First-principles data

1. Hf2MnRh (#123): r2SCAN (remark: metallic, and in good metals electrons carry most of the heat) bulk over shear modulus 2.14, longitudinal sound speed 4.79 km/s, transverse sound speed 2.57 km/s, mean sound speed 2.87 km/s, Debye temperature 337 K, minimum lattice thermal conductivity 0.86 W/(m K)
2. ThAsTe (#129): r²SCAN+rVV10 shear modulus 38.9 GPa, Young's modulus 101 GPa